Be1 Mg1 Te2 (I-42d) | hybrid DFT (HSE06) | static k value 8.0
BaHgO2 (R-3m) | hybrid DFT (HSE06) | static k value 8.1
zinc-blende LiI (F-43m) | DFT-PBEsol | static k value 5.0; vs measured: LiI (Fm-3m): static permittivity = 16.85
Be1 Se1 Te1 Zn1 (P3m1) | DFT-PBEsol | static k value 9.3
N3 Na3 W1 (Cc) | DFT (r2SCAN) | static k value 9.4
calcium cyanamide (P6_3/mmc) | DFT (r2SCAN) | static k value 7.6
As2 S6 Sn1 Tl2 (P-3) | DFT-PBE (remark: doubtful) | static k value 18.8
Al1 Cl5 Li2 (P-1) | r²SCAN+rVV10 | static k value 6.5